Calculated properties

Crystal & Space group & Case & Functional & Remark & Result \\
\hline
tetragonal Bi$_{2}$PdO$_{4}$ & P4/ncc & - & r²SCAN+SOC & The undoped crystal's own electrons and holes change the coefficient by 10 μV/K or more up to 10¹⁹ per cm³ at 300 K, up to 10²⁰ at 600 K and up to 10²⁰ at 900 K, and the second set's often at heavier doping and lower temperature too. Those values hang on the gap, and on giving electrons and holes the same relaxation time. r2SCAN usually makes a gap too narrow. HSE06 gives these bands a gap of 1.43 eV & electrical conductivity per relaxation time σ/τ of the undoped material at 300 K 0.066 ×10¹⁸ per Ω m s; electrical conductivity per relaxation time σ/τ of the undoped material at 600 K 1.4 ×10¹⁸ per Ω m s; electrical conductivity per relaxation time σ/τ of the undoped material at 900 K 4.7 ×10¹⁸ per Ω m s \\
orthorhombic MgAlCrO$_{4}$ & Imma & - & r²SCAN+U & - & frequency-pressure slope of the highest phonon mode 4.4 cm-1/GPa; mode Grüneisen parameter of the highest-frequency phonon 1.17; min. Grüneisen γ (modes ≥ 50 cm-1) -0.05; B$_{0}$ 193 GPa \\
Sc6Ru5Sn & Immm & - & r2SCAN meta-GGA & - & 3d-projected local density of states at the Fermi level per eV per scandium atom 0.21; 4d-projected local density of states at the Fermi level per eV per ruthenium atom 0.23; 5s-projected local density of states at the Fermi level per eV per tin atom 0.036; 5p-projected local density of states at the Fermi level per eV per tin atom 0.30 \\
orthorhombic SrMgPd(101) surface & Pnma & top layer SrPd, then Sr & r2SCAN meta-GGA & - & perpendicular relaxation of the outermost palladium atoms away from the slab's central plane -0.34 Å; perpendicular relaxation of the outermost strontium atoms away from the slab's central plane 0.13 Å \\
tetragonal Al$_{2}$SbP & I-42d & 121Sb Mössbauer spectroscopy & r²SCAN+rVV10 & - & Sb Mössbauer shift δ (w.r.t. InSb) 1.58 mm/s; Sb quadrupole coupling constant 0.71 mm/s; electric field gradient V$_{zz}$ at Sb -1.63 ×10²¹ V/m²; EFG asymmetry (Sb) 0.00 \\
monoclinic SnGe$_{3}$Se$_{2}$Te$_{2}$ & Cm & - & PET-OMat-S (machine-learned potential) & - & lowest q = 0 optical phonon frequency ν$_{opt}$ (minus sign if imaginary) 54.00 cm^-1 \\
AgInS2 & R-3m & - & r2SCAN meta-GGA & - & E$_{form}$ -0.5 eV per atom \\
K2TlTaTe4 & I-4 & - & HSE06 hybrid DFT & - & calculated band gap 1.6 eV \\
Ti5NbCo4 & P4/mmm & - & r²SCAN+SOC & - & local orbital moment on Nb for spin quantisation along the c axis -0.004 μ_B; Nb orbital moment for magnetization along the a axis 0.001 μ_B \\
TiSn3S6Te2 & P3m1 & -1.5% uniaxial strain along [11-20] & mTASK & - & average DOS within approximately ±0.4 eV of the Fermi level 0.179 states/eV per atom \\
t-lanthanum vanadate & - & conduction electrons & HSE06+SOC & - & thermoelectric power at 900 K and a carrier density of 1e+18 cm⁻³ -654 μV/K; thermoelectric power at 900 K and a carrier density of 1e+19 cm⁻³ -456 μV/K; thermoelectric power at 900 K and a carrier density of 1e+20 cm⁻³ -262 μV/K; thermoelectric power at 900 K and a carrier density of 1e+21 cm⁻³ -98 μV/K \\
tetragonal MoPt$_{9}$In$_{2}$ & P4/mmm & - & r2SCAN meta-GGA & - & B$_{0}$ 234 GPa \\
orthorhombic La$_{2}$Ni$_{4}$In$_{5}$ & Fmmm & - & r2SCAN meta-GGA & - & interband part of Im ε(ω) at a photon energy of 0.5 eV 99; interband part of Im ε(ω) at a photon energy of 0.75 eV 57; interband part of Im ε(ω) at a photon energy of 1 eV 32; interband part of Im ε(ω) at a photon energy of 1.25 eV 25; interband part of Im ε(ω) at a photon energy of 1.5 eV 21; interband part of Im ε(ω) at a photon energy of 2 eV 14 \\
tetragonal In$_{2}$AsP & P4/mmm & 1/1 SL & r2SCAN meta-GGA & - & Θ$_{D}$ (elastic) 290.4 K \\
trigonal BaGaSnH & P3m1 & - & r²SCAN+SOC & The undoped crystal's own electrons and holes change the coefficient by 10 μV/K or more up to 10¹⁸ per cm³ at 600 K and up to 10¹⁹ at 900 K, and the second set's often at heavier doping and lower temperature too. Those values hang on the gap, and on giving electrons and holes the same relaxation time. r2SCAN usually makes a gap too narrow. HSE06 gives these bands a gap of 0.69 eV & thermoelectric power of the undoped crystal at 300 K with density-of-states scattering -551 μV/K; thermoelectric power of the undoped crystal at 600 K with density-of-states scattering -297 μV/K; thermoelectric power of the undoped crystal at 900 K with density-of-states scattering -178 μV/K \\
YAl2Si2 & P-3m1 & (10-10) surface, ending in half a plane of Y over AlSi & r2SCAN meta-GGA & - & surface formation energy 1.2 J/m² \\
triclinic Sr$_{2}$P$_{2}$S$_{6}$·10H$_{2}$O & P-1 & - & r²SCAN+rVV10 & - & electron effective mass at 6° from the normal to the ac plane 0.40 m0; conduction-band effective mass at 6° from the normal to the (001) plane 1.9 m0; electron effective mass m$_{e}$* at 4° from a 3.0 m0 \\
Ag2Te4O11 & P-1 & - & r²SCANh & - & calculated minimum vertical gap between the valence and conduction bands 2.93 eV; density 6.72 g/cm3; energy relative to competing phases -1 meV atom⁻¹ \\
LaYIr2Ga2 & P-3m1 & - & r2SCAN meta-GGA & - & D(E$_{F}$) 0.56 per eV per atom \\
tetragonal AgAlGeTe$_{4}$ & I-4 & - & r²SCAN and r²SCAN+rVV10 & - & wavenumber of the highest-lying longitudinal polar phonon 324 cm^-1 \\
tetragonal SrPdAuAl$_{2}$ & P4/nmm & - & r2SCAN meta-GGA & - & real part ε$_{1}$ of the complex permittivity for 633 nm light -8.3; optical dielectric constant (imaginary part, 633 nm) 15 \\
tetragonal Mg$_{2}$RhBi & P4/mmm & - & r2SCAN meta-GGA & - & unscreened free-carrier plasma energy ħω_p 7.24 eV; minimum unscreened plasma energy over polarizations 5.77 eV; energy of the lowest plasmon mode 12.63 eV; plasmonic quality factor −ε$_{1}$/ε$_{2}$ at 633 nm 1.1; solar absorptance of an opaque sample 25 %; T$_{vis}$ of a 10 nm film 33 % \\
glassy In$_{0.67}$Ga$_{0.14}$Zn$_{0.11}$Al$_{0.08}$O$_{1.445}$ & - & - & r²SCAN+rVV10 & a learned potential made the glass & Cahill-Pohl minimum thermal conductivity at 300 K 0.93 W/(m·K); high-temperature k$_{min}$ from the Cahill model 1.0 W/(m·K); longitudinal sound velocity v$_{l}$ 5.08 km/s; S-wave velocity 2.59 km/s \\
orthorhombic calcium hafnate & - & temp. 600 K & r2SCAN meta-GGA & - & third- to second-order force ratio F$_{3}$/F$_{2}$ in percent at classical thermal displacements 20; Γ$_{4ph}$ as a percentage of Γ$_{total}$ for heat-carrying phonons 18; Wigner coherence term as a percentage of total κ$_{L}$ 26 \\